Simulation summary

r2SCAN gives Ta3Ni2Ga [Fd-3m] a conventional cell volume (Z = 16) of 1415 Å³.

PBEsol predicts that rhombohedral Al5P3BiSb [R3m] has a volume of the unit cell (hexagonal axes, 30 atoms) of 720.4 Å³.

r2SCAN gives TaW2N5 [Pca21] a volume of the unit cell (Z = 4) of 374.4 Å³ and a volume per atom of 11.70 Å³.

LDA predicts that Au9ZnGa2 [P4/mmm] has a cell volume V of 194.5 Å³ and a number of atoms in the cell of 12.